DFT results

Within r2SCAN meta-GGA, BaMoO4 [I4_1/amd, tetragonal] is found to have an E_hull of 35 meV/atom, a cohesive energy E_c of 5.90 eV/atom and a calculated density of 4.30 g/cm³. Measurements on BaMoO4 (scheelite, I41/a) find a density of 4.975 g/cm³.